Computed values

amorphous Ga7Ge34As19S40 by HSE06 (remark: a learned potential made the glass) → computed gap without tail states 1.94 eV
Ga2Te5 (space group I4/m), (100) surface by r2SCAN+rVV10 → surface energy σ 0.33 J/m²
Al2Pt3Sc (space group P6_3/mmc) by r2SCAN → enthalpy of formation -1.24 eV/atom
ZrHfSrBaO6 (space group F-43m) by HSE06 → computed smallest valence-to-conduction band separation at the same k-point 5.00 eV, computed E_g (with SOC) 4.95 eV, computed direct band gap with SOC 4.95 eV